First-principles data

When MgHf12InGe4C6 (P-6) is calculated with r2SCAN meta-GGA, the magnetic moment per formula unit is 0.00 μB. When Ca7 Mn6 O23 Sr1 Ti2 (P1) is calculated with r2SCAN+U, the magnetic moment is 20.00 μB per formula unit. When Hf2 Pd3 Ti1 (Cmmm) is calculated with r2SCAN meta-GGA, the net magnetic moment is 0.00 μB/formula unit. When P1 Se2 Te2 V1 (P2/m) is calculated with PBE+D3(BJ), the total magnetic moment is 0.00 μB/formula unit. We ran r2SCAN meta-GGA on Be7 Cr1 (Fm-3m) and found that its magnetic moment is 0.00 μB per formula unit. When K3Nb2AsSe11 (Cc) is calculated with r2SCAN+rVV10, the magnetic moment is 0.00 μB per formula unit. We ran r2SCAN meta-GGA on Ta2 Zr1 (P63/mmc) and found that its total spin moment is 0.00 μB per formula unit. When Cs2 P2 Pt1 (Cmcm) is calculated with r2SCAN+rVV10, the total magnetic moment is 0.00 μB/formula unit. We ran r2SCAN meta-GGA on Co3 Ni1 Pt2 (C2/m) (remark: another spin order may be lower) and found that its net moment is 7.19 μB/formula unit. We ran r2SCAN+U on Mn2Ti2O7 (C2/m) and found that its net magnetic moment is 8.00 μB/formula unit. We ran PBE+U on Bi1 La1 O8 V2 (I-4m2) and found that its net magnetic moment is 0.00 μB/formula unit. When O3 Pb2 Sr1 (Pnma) is calculated with r2SCAN meta-GGA, the net magnetic moment is 0.00 μB/formula unit. When In4 La5 Y1 (P4/mmm) is calculated with r2SCAN meta-GGA, the total magnetic moment per formula unit is 0.00 μB. When Mg3 Mn1 O5 (C2/m) is calculated with HSE06 hybrid DFT, the total spin moment is 0.00 μB/formula unit. When Fe2 Ge2 Ni1 (Pmma) is calculated with r2SCAN meta-GGA, the magnetic moment per formula unit is 0.00 μB. We ran HSE06 hybrid DFT on Ag2 Ga4 V1 Zr1 (P4mm) (remark: another spin order may be lower) and found that its total magnetic moment per formula unit is 2.62 μB.